- ordered Sn<sub>0.0625</sub>Ge<sub>0.75</sub>Si<sub>0.1875</sub> [No. 156], +3% isotropic strain within the (0001) plane: PET-MAD-S 1.6 (machine-learned potential) wavenumber of the lowest-lying optical phonon at the Brillouin zone centre (negative if imaginary) 30.10 1/cm
- ordered CdGeAs<sub>0.5</sub>P<sub>1.5</sub> [No. 5], uniaxial [100] strain of +2%, laterally clamped: PET-OMat-S (machine-learned potential) wavenumber of the lowest-lying optical phonon at the Brillouin zone centre (negative if imaginary) 57.27 1/cm
- Y<sub>5</sub>ScAl<sub>4</sub> [No. 123]: DFT-r2SCAN D(E<sub>F</sub>) 0.38 per eV per atom
- chalcopyrite AgGaSe<sub>2</sub>, thulium substituting for silver: DFT-HSE06 (remark: further charges may be stable; 4f levels left out) (2+/1+) level relative to the valence band maximum 1.34 eV, (2+/1+) level's depth below the conduction band minimum 0.06 eV, (1+/0) level relative to the valence band maximum 1.39 eV, (1+/0) level's depth below the conduction band minimum 0.01 eV
- YSc<sub>4</sub>Ni<sub>5</sub> [No. 123]: DFT-r2SCAN bulk modulus B 110 GPa
- Pm-3m KMgF3(100) on Pm-3m SrTiO3(100), fit 3: r2SCAN+rVV10 with HSE06 band edges valence-band offset (KMgF<sub>3</sub> minus SrTiO<sub>3</sub>) -2.36 eV, conduction-band offset (KMgF<sub>3</sub> minus SrTiO<sub>3</sub>) 4.10 eV
- SrCdBiH [P4/nmm]: r2SCAN shifted to the HSE06 gap + spin-orbit coupling calculated absorption threshold measured from the band-gap energy 0.58 eV, optical absorption edge at 10 μm⁻¹ (direct transitions only) 1.63 eV, direct absorption coefficient at 589 nm 28 per μm, ideal PCE at 0.5 μm absorber thickness (direct transitions only) 5.7 %
- orthorhombic NiGe(101)/tetragonal Ca<sub>3</sub>BN<sub>3</sub>(110) junction: r2SCAN+rVV10 (remark: this method failed a lab check: work of separation) work of separation 1.40 J/m^2
- ScCoAl<sub>5</sub> [No. 123]: DFT-r2SCAN Sc RMS displacement per axis at 0 K 0.041 Å, Co RMS displacement per axis at 0 K 0.038 Å, Al RMS displacement per axis at 0 K 0.051 Å
- BiCrTiO<sub>6</sub> [No. 102]: r2SCAN+U F<sub>vib</sub>(50 K) 69 meV per atom, F<sub>vib</sub>(100 K) 68 meV per atom, F<sub>vib</sub>(200 K) 61 meV per atom, F<sub>vib</sub>(298 K) 46 meV per atom, F<sub>vib</sub>(600 K) -34 meV per atom, F<sub>vib</sub>(1000 K) -195 meV per atom
- orthorhombic perovskite KNbO<sub>3</sub>, start: r²SCAN: GW (G₀W₀@r2SCAN) calculated electronic band gap 3.7 eV
- CaAgAuAl<sub>2</sub> [No. 44]: DFT-r2SCAN interband part of Im ε(ω) at a photon energy of 0.5 eV 65, interband part of Im ε(ω) at a photon energy of 0.75 eV 29, interband part of Im ε(ω) at a photon energy of 1 eV 18, interband part of Im ε(ω) at a photon energy of 1.25 eV 15, interband part of Im ε(ω) at a photon energy of 1.5 eV 16, interband part of Im ε(ω) at a photon energy of 2 eV 13
- Bi3In5S12 [P-1]: DFT-HSE06 net magnetic moment μ 0.0 μB per atom
- film of Ta<sub>2</sub>Co on diamond(100): r2SCAN with HSE06 band edges (remark: this method failed its lab check) n-type Schottky barrier 4.19 eV, p-type Schottky barrier 1.11 eV
- Zr<sub>6</sub>NbRh<sub>5</sub> [No. 71]: DFT-r2SCAN interband part of Im ε(ω) at a photon energy of 0.5 eV 92, interband part of Im ε(ω) at a photon energy of 0.75 eV 62, interband part of Im ε(ω) at a photon energy of 1 eV 47, interband part of Im ε(ω) at a photon energy of 1.25 eV 41, interband part of Im ε(ω) at a photon energy of 1.5 eV 33, interband part of Im ε(ω) at a photon energy of 2 eV 22
- Fe5Cu [Cmmm]: DFT-r2SCAN free-carrier plasma frequency 5.78 eV, root mean square (RMS) electron velocity on the Fermi surface 4.21 ×10⁵ m/s, ρ<sub>0λ</sub> product 9.07 ×10⁻¹⁶ Ω m², smallest principal plasma frequency 5.73 eV, maximum Drude plasma frequency 5.85 eV, resistivity–mean free path product along the best axis 7.02 ×10⁻¹⁶ Ω m²
- CuCoCrO<sub>4</sub> [No. 91], T = 300 K: r2SCAN+U lattice thermal conductivity κ<sub>L</sub> of an individual 100 nm crystallite along the a axis 4.6 W/m-K, phonon thermal conductivity in the b direction inside one 100 nm grain 4.6 W/m-K, c-axis lattice thermal conductivity of a single 100 nm grain 3.9 W/m-K
- BaSe<sub>2</sub>S [No. 35], (110) face: r2SCAN+rVV10 E<sub>surf</sub> 0.6 J/m^2
- LiYP<sub>4</sub>O<sub>12</sub> [No. 15]: DFT-r2SCAN static ε<sub>r</sub> 6
- RbK2OsO4 [I-4m2, tetragonal]: DFT-r2SCAN cohesive energy with SOC 4.22 eV/atom
- MgInAlTe<sub>4</sub> [No. 82], scandium substituting for magnesium, at the allowed chemical potentials that minimize its formation energy: r2SCAN+rVV10 with HSE06 band edges formation energy (charge +1, Fermi level at VBM) -0.06 eV, formation energy (charge 0, Fermi level at VBM) 1.61 eV, formation energy (charge -1, Fermi level at VBM) 3.46 eV, formation energy (charge -2, Fermi level at VBM) 5.78 eV, formation energy (charge -3, Fermi level at VBM) 8.69 eV
- Li2O [Pnma]: DFT-r2SCAN mean Bader effective charge Q<sub>B</sub> of Li 0.87 e, mean Bader effective charge Q<sub>B</sub> of O -1.74 e
- Y2MgTiN [P4/mmm]: DFT-r2SCAN interband part of Im ε(ω) at a photon energy of 3 eV 11, interband part of Im ε(ω) at a photon energy of 5 eV 5.4
- Mg<sub>2</sub>Pd<sub>2</sub>Al [No. 71]: DFT-r2SCAN volume per atom 17 A^3/atom